First-principles data

β-SrSi₂ by DFT (r2SCAN) => unit cell volume 273.2 Å³, number of atoms in the cell 12
IrPdSi₂ (No. 31) by DFT (r2SCAN) => volume of the unit cell 116.0 Å³, number of formula units Z 2, volume per atom 14.51 Å³
Na₄CeNp₃N₈ (No. 166) by DFT (r2SCAN) => conventional cell volume (hexagonal axes, 48 atoms) 713.8 Å³
LiTaO₂ (No. 194) by DFT-LDA => cell volume 73.43 Å³, number of atoms in the cell 8
TaRh (No. 123) by r²SCAN+SOC => unit cell volume (2 atoms) 31.21 Å³, volume per atom 15.61 Å³
Cs₂PbBr₃I (No. 107) by DFT (r2SCAN) => unit-cell volume 656.7 Å³, number of formula units Z 2
V7Re (I4/mmm) by OFR2 => cell volume 211.5 Å³, number of formula units Z 2
InGaS₂ (No. 140) by hybrid DFT (HSE06) => conventional cell volume 378.2 Å³, number of atoms in the cell 16
MgHg₃O₄ (No. 156) by BLYP => unit cell volume (8 atoms) 140.4 Å³
zincblende GaP (No. 216) by MACE-MPA-0+D3(BJ) (machine-learned potential) => volume of the conventional unit cell (Z = 4) 161.7 Å³, volume per atom 20.22 Å³
SnSiO₄ (No. 47) by rigid-ion Morse (force field) => unit cell volume 122.0 Å³, number of formula units Z 2
PbS₂ (No. 140) by DFT-LDA => unit cell volume (12 atoms) 271.5 Å³
Ca₂IrPtZn (No. 8) by PET-OMAD-S (machine-learned potential) => unit cell volume 200.4 Å³, number of formula units Z 2
Si₂GeSn (No. 25) by DFT-LDA => cell volume (4 atoms) 94.64 Å³
half-Heusler MgPdSb (F-43m) by DFT (PBE) => cell volume 256.3 Å³, number of atoms in the cell 12
CaYPtGa (No. 38) by DFT-LDA (remark: doubtful: it relaxed to a cell whose proportions differ from the given one's by over 8%) => volume of the unit cell 174.3 Å³, number of atoms in the cell 8, volume per atom 21.78 Å³